Computed values

DFT (PBEsol) gives Pb4Se2STe (space group Cm) (ε = +2% along [001], all other strain components zero) a lowest optical phonon at the zone centre (negative if imaginary) of 15.22 cm⁻¹.
DFT (r2SCAN) gives NaAlNH (space group P63mc) a lowest optical phonon at the zone centre (negative if imaginary) of 107.0 cm⁻¹.